MgNi2O3 (P4/mmm, #123) was studied in r2SCAN+U, where its conventional cell volume equals 220.1 Å³ and its number of formula units Z equals 4.
HfNiSi2 (Pmn21) was studied in PBEsol, where its unit cell volume equals 110.3 Å³ and its number of formula units Z equals 2.
Within PBEsol, Fe5Pt4Ni (Pmmm, #47) is found to have a unit-cell volume (10 atoms) of 129.3 Å³.
Al5As4Sb (I-4, #82) was studied in GFN1-xTB (tight binding), where its cell volume V (20 atoms) equals 446.8 Å³.
Within HSE06, Na2MoO2Te2 (C2/c) is found to have a cell volume V (28 atoms) of 792.5 Å³.
NbWSeS3 (Pm, #6) was studied in r2SCAN+D4, where its conventional cell volume equals 117.5 Å³, its number of formula units Z equals 1 and its volume per atom equals 19.58 Å³.
Within r2SCAN, Fe5Ir3 (Cmmm, #65) is found to have a unit cell volume of 211.2 Å³ and a number of atoms in the cell of 16.
Within PBEsol, SnSi5C3Ge3 (Pm, #6) is found to have a unit cell volume of 181.6 Å³ and a number of atoms in the cell of 12.
Within MACE-MPA-0 (machine-learned potential), Sr6Ag3AlSn2 (C2, #5) is found to have a unit cell volume (Z = 2) of 812.9 Å³ and a volume per atom of 33.87 Å³.
Ti3Zn4 (P63/m, #176) was studied in r2SCAN, where its unit cell volume equals 215.5 Å³ and its number of formula units Z equals 2.
Hf2GaP (Cmcm, #63) was studied in PBEsol, where its unit cell volume (16 atoms) equals 285.1 Å³ and its volume per atom equals 17.82 Å³.
Ti3Pd2Si3 (Cmcm, #63) was studied in r2SCAN, where its unit cell volume (32 atoms) equals 479.4 Å³ and its volume per atom equals 14.98 Å³.
Within r2SCAN, Ca4Zn (P-421c) is found to have a unit cell volume (Z = 2) of 358.8 Å³.
LaZn2 (Imma) was studied in PBEsol, where its unit cell volume (Z = 4) equals 253.7 Å³ and its volume per atom equals 21.14 Å³.
Mn3VS4 (Pm-3m, #221) was studied in r2SCAN+rVV10, where its unit cell volume equals 133.8 Å³ and its number of formula units Z equals 1.
Within PBE, Ga2LaYO6 (R32, #155) is found to have a unit-cell volume (hexagonal axes) of 354.0 Å³ and a number of formula units Z of 3.
Within BLYP, LaNi3ZnAl (P2/m) is found to have a unit-cell volume of 97.88 Å³ and a number of formula units Z of 1.
Cs4GaTaCl12 (R-3m, #166) was studied in PBEsol, where its volume of the unit cell (hexagonal axes, Z = 3) equals 1649 Å³ and its volume per atom equals 30.53 Å³.
Within PBEsol, GeSi5 (Imm2) is found to have a unit-cell volume (Z = 2) of 245.4 Å³ and a volume per atom of 20.45 Å³.
Ta3C2 (P4/mbm, #127) was studied in r2SCAN+SOC, where its conventional cell volume equals 120.2 Å³, its number of atoms in the cell equals 10 and its volume per atom equals 12.02 Å³.
Within HSE06, MgIr2Sn2 (P-3m1, #164) is found to have a unit-cell volume (Z = 1) of 93.18 Å³.
Within PBEsol, zinc monoxide (F-43m, #216) is found to have a unit cell volume of 94.74 Å³ and a number of atoms in the cell of 8.
MgBiSbF12 (P1, #1) was studied in r2SCAN+rVV10, where its volume of the conventional unit cell equals 194.4 Å³ and its number of atoms in the cell equals 15.
Within MACE-MPA-0 (machine-learned potential), Sc4AlInN6 (Pm, #6) is found to have a unit cell volume of 134.4 Å³ and a number of atoms in the cell of 12.